First-principles data

## tetragonal NbRu₂Fe (space group I4/mmm, tetragonal)
PET-OMat-S (machine-learned potential) results
unit cell volume: 118.3 Å³
number of formula units Z: 2
volume per atom: 14.79 Å³

## skippenite (Bi2Se2Te) (space group R-3m)
PET-MAD-S 1.6+D3(BJ) (machine-learned potential) results
volume of the conventional unit cell (hexagonal axes, 15 atoms): 460.2 Å³